Q: What does r²SCAN give for Ca₂Y₃Pt₄ (P2₁/c, no. 14)?
A: The ⟨V_Bader⟩(Ca) is 14.6 Å^3, the ⟨V_Bader⟩(Y) is 15.6 Å^3 and the ⟨V_Bader⟩(Pt) is 34.1 Å^3.